According to r2SCAN+U+rVV10, Tl₂V₂Br₅F in P-1, triclinic has a unit cell volume (Z = 2) of 536.8 Å³.
At the hybrid DFT (HSE06) level, Ba₂WAlO₆ in Fm-3m, cubic shows a volume of the unit cell (40 atoms) of 493.5 Å³.
According to DFT (r2SCAN), MoNbRe₂ in C2/m, monoclinic has a volume of the conventional unit cell of 125.3 Å³, a number of formula units Z of 2 and a volume per atom of 15.66 Å³.
According to DFT (PBEsol), CdHg3STe3 in Amm2 has a conventional cell volume of 513.0 Å³ and a number of formula units Z of 2.
According to DFT (PBEsol), MgCaO2 in Pmmn has a unit-cell volume of 92.03 Å³ and a number of formula units Z of 2.
At the rev-vdW-DF2 level, AlCl2Br in C2/m shows a cell volume of 474.9 Å³ and a number of formula units Z of 4.
According to EAM (force field), Pd3PtCu4 in Im-3m has a cell volume (Z = 2) of 212.1 Å³.
According to DFT (r2SCAN), ZrIrNiSi2 in I-4m2 has a unit cell volume (Z = 2) of 145.1 Å³.
At the PBE+U level, Eu₂FeGa₈ in P4/mmm, tetragonal shows a volume of the unit cell (11 atoms) of 218.6 Å³.
At the PET-OMat-S (machine-learned potential) level, VAlSb in P3₁12, trigonal shows a unit cell volume of 152.9 Å³ and a number of formula units Z of 3.
At the hybrid DFT (HSE06) level, YNiSi in P63/mmc shows a cell volume (Z = 2) of 108.7 Å³ and a volume per atom of 18.11 Å³.
At the PET-OMAD-S (machine-learned potential) level, ScNbV₄ in F-43m, cubic shows a unit cell volume of 364.0 Å³ and a number of formula units Z of 4.
At the OFR2 level, CaMoF6 in Fm-3m shows a volume of the conventional unit cell of 587.3 Å³, a number of formula units Z of 4 and a volume per atom of 18.35 Å³.
At the DFT (r2SCAN) level, NbPt₆Al in P4/mmm, tetragonal shows a unit-cell volume (8 atoms) of 121.8 Å³.
At the DFT (PBE) level, VMn₂AlO₆ in R3, rhombohedral (remark: not the ground state) shows a unit cell volume (hexagonal axes, Z = 3) of 298.9 Å³.
At the SevenNet-l3i5 (machine-learned potential) level, BaMg₂LaMn in P4/mmm, tetragonal shows a unit cell volume of 150.3 Å³, a number of atoms in the cell of 5 and a volume per atom of 30.07 Å³.
According to DFT (r2SCAN), SnSi₇ in P3m1, trigonal has a cell volume of 173.7 Å³, a number of formula units Z of 1 and a volume per atom of 21.72 Å³.
At the r2SCAN+rVV10 level, Rb₇LiC₄₈Cl₈ in Pm, monoclinic shows a unit cell volume (64 atoms) of 922.9 Å³.
According to optB86b-vdW, AsTe₂ in C2, monoclinic has a unit cell volume of 734.6 Å³, a number of atoms in the cell of 24 and a volume per atom of 30.61 Å³.
According to DFT (r2SCAN), Pb₂ZrTiO₆ in P4/mmm, tetragonal has a unit cell volume of 133.7 Å³ and a number of atoms in the cell of 10.
At the DFT (r2SCAN) level, Ba2Fe3RuGe4 in C2 shows a volume of the unit cell (20 atoms) of 430.2 Å³ and a volume per atom of 21.51 Å³.
According to DFT (LDA), MnP-type IrSi in Pnma has a unit cell volume of 110.6 Å³ and a number of formula units Z of 4.
According to DFT (r2SCAN), Nd5CoTe2 in I4/mcm has a unit cell volume (Z = 4) of 944.6 Å³.
At the PBE+U level, Co2InFeO5 in P63/mmc shows a unit-cell volume (Z = 2) of 222.5 Å³.